C1 N2 O1 Sr2 (R-3m), N<sub>O</sub> center, growth conditions most conducive to defect formation / r2SCAN with HSE06 band edges / ΔE<sub>f</sub>(q = -1) with the Fermi energy at the VBM 3.21 eV
Dy1 Rb1 S2 (R-3m), Ba<sub>Rb</sub> center, growth conditions most conducive to defect formation / r2SCAN+rVV10 with HSE06 band edges / ΔE<sub>f</sub>(q = +1) with the Fermi energy at the VBM -2.45 eV / ΔE<sub>f</sub>(q = 0) with the Fermi energy at the VBM 0.68 eV
Al2 Ba3 F12 (Pnnm), H<sub>i</sub> center, growth conditions most conducive to defect formation / r2SCAN with HSE06 band edges / ΔE<sub>f</sub>(q = +1) with the Fermi energy at the VBM -3.62 eV / ΔE<sub>f</sub>(q = -1) with the Fermi energy at the VBM 8.67 eV
Sr2CuGaO3S (P4/nmm), Ga vacancy, in the growth that favours it most / r2SCAN with HSE06 band edges (remark: further charges may be stable) / ΔE<sub>f</sub>(q = -3) with the Fermi energy at the VBM 4.89 eV